DFT results

- ZnY3 [P4/mmm], Cu(Zn), site fraction 1/8: r2SCAN lattice constant a 3.568 Å, cell length c 8.832 Å, average distance from the dopant site to its 8 nearest neighbors 3.039 Å, atomic volume change ΔΩ/Ω0 -0.543 %
- NiVF6 [P-1]: r²SCAN+U and HSE06 ωLO,max 738 cm⁻¹
- AuN2Te [P-1]: r²SCAN+rVV10 (remark: has imaginary modes) largest imaginary phonon frequency -39 cm⁻¹, maximum phonon wavenumber 2396 cm⁻¹
- C2H9N5O7 [P-1]: r²SCAN+rVV10 C44 15.2 GPa, C55 11.1 GPa, C66 13.0 GPa, C14 -1.0 GPa, C15 1.2 GPa, C16 3.5 GPa
- Bi2GaPd8 [C2/m]: r2SCAN interband part of Im ε(ω) at a photon energy of 0.5 eV 89, interband part of Im ε(ω) at a photon energy of 0.75 eV 55, interband part of Im ε(ω) at a photon energy of 1 eV 40, interband part of Im ε(ω) at a photon energy of 1.25 eV 36, interband part of Im ε(ω) at a photon energy of 1.5 eV 28, interband part of Im ε(ω) at a photon energy of 2 eV 19
- magnesium chromite [Cmcm]: r²SCAN+U square root of the per-axis mean-square displacement (MSD) of Mg at 298 K 0.090 Å, square root of the per-axis mean-square displacement (MSD) of Cr at 298 K 0.053 Å, square root of the per-axis mean-square displacement (MSD) of O at 298 K 0.067 Å
- Rh2CoGeO6 [R3]: r²SCAN+U 3d orbital population per Co atom (occupied states) 7.2, mean energy of the filled cobalt 3d states measured from the valence band edge -3.05 eV, 4d orbital population per Rh atom (occupied states) 7.3, mean energy of the filled rhodium 4d states measured from the valence band edge -2.19 eV, 4s orbital population per Ge atom (occupied states) 0.7, mean energy of the filled germanium 4s states measured from the valence band edge -8.28 eV
- Ga2AuMgBa [Imm2], (010) facet, film thickness 11.4 Å: r2SCAN electron work function 3.4 eV
- Ga4InN2As3 [R3m], pressurized to 1.5 GPa: r2SCAN atomic volume 19 Å^3/atom
- Au2SrP4 [Fddd]: HSE06 + SOC σ/τ at zero doping and T = 300 K 0.00078 ×10¹⁸ per Ω m s, σ/τ at zero doping and T = 600 K 0.15 ×10¹⁸ per Ω m s, σ/τ at zero doping and T = 900 K 1.1 ×10¹⁸ per Ω m s
- Ba2Si5N8 [Pmn2_1], Al(Si), 4b position, fractional coordinates 0.25, 0.66, 0.19, optimal growth conditions for forming the defect: r²SCAN with HSE06 band edges defect formation energy of the 0 charge state for EF at the valence band edge 1.39 eV, defect formation energy of the -1 charge state for EF at the valence band edge 2.40 eV
- Co3Ta [I4/mmm]: LDA (remark: doubtful: it includes the strain energy of another functional's geometry) structural energy difference relative to the R-3m form 57.39 meV atom⁻¹